Simulation summary

a-La0.7P0.3O1.8 on a 4H-SiC substrate was studied in dielectric-dependent PBE0 (remark: a learned potential made the glass), where its theoretical gate dielectric bandgap equals 6.26 eV.

a-Sc0.7Er0.3O1.5 on a GaN substrate was studied in dielectric-dependent PBE0 (remark: a learned potential made the glass; 4f levels left out), where its theoretical gate dielectric bandgap equals 5.86 eV.

Within dielectric-dependent PBE0, a-LaO1.29N0.14 on a 1L-MoS2 substrate (remark: a learned potential made the glass; this method failed its lab check) is found to have a theoretical gate dielectric bandgap of 3.918 eV.

amorphous Al0.5B0.5O0.91N0.39 on GaN was studied in dielectric-dependent PBE0 (remark: a learned potential made the glass), where its theoretical gate dielectric bandgap equals 6.793 eV.